Calculated properties

PuK2Rb2O6 (C2/m) was studied in r2SCAN shifted to the HSE06 gap, where its n(589 nm) at 17° from the a axis equals 1.87, its n at 589 nm along the indicatrix axis 39° from the crystallographic c axis equals 1.88 and its nb(589 nm) equals 1.91.
Within PET-OMat-S (machine-learned potential), Co3Ga2In2 (R-3m) (-0.75% biaxial strain in the (10-10) plane) is found to have an E(ε) − E(0) of 1.047 meV/atom and an average of the two in-plane principal stresses (tension taken as positive) of -1.401 GPa.